Simulation summary

Compound	Space group	Theory	Result
LiGaSb	P63/mmc	r2SCAN	unit cell volume 124.2 Å³; number of formula units Z 2
HfCuSiAs	P4/nmm	r2SCAN	unit cell volume 126.6 Å³; number of atoms in the cell 8
ZnMnTeO6	P-31c	r²SCAN+U	unit cell volume 193.0 Å³; number of atoms in the cell 18
NbSe₂Br₂	C2/m, no. 12	vdW-DF-cx	unit cell volume (20 atoms) 505.0 Å³
Th₇Pt₃	P6₃mc, no. 186	r2SCAN	unit cell volume (Z = 2) 566.2 Å³
CsRbOsO₄	I4̄, no. 82	r²SCAN+rVV10	unit cell volume (Z = 2) 361.3 Å³
YZr4N4	I4/m	r2SCAN	unit cell volume 252.2 Å³; number of atoms in the cell 18
Li3CuF7	Cm	r2SCAN	unit cell volume (22 atoms) 239.1 Å³
NbTa₂Al₆	C222, no. 21	r2SCAN	unit cell volume 299.4 Å³; number of formula units Z 2; volume per atom 16.64 Å³
C4H12Br4FeP	F-43m	SevenNet-l3i5+D3(BJ) (machine-learned potential)	unit cell volume 1280 Å³; number of formula units Z 4; volume per atom 14.54 Å³
MgBeS₂	Pna2₁, no. 33	r2SCAN	unit cell volume (Z = 4) 291.2 Å³; volume per atom 18.20 Å³
Lu₂Pt	Pnma, no. 62	r2SCAN	unit cell volume 277.3 Å³; number of formula units Z 4
Nb₄Mo₄PdHg₃	C2/m, no. 12	r2SCAN	unit cell volume (Z = 4) 842.4 Å³
AgAuCl₄	I4/m, no. 87	rev-vdW-DF2	unit cell volume (Z = 2) 288.7 Å³
Cs2PdI6	Fm-3m	PBEsol	unit cell volume 1395 Å³; number of formula units Z 4
CsBa₆Zr₇O₂₁	P2/m, no. 10	r2SCAN	unit cell volume 524.3 Å³; number of formula units Z 1; volume per atom 14.98 Å³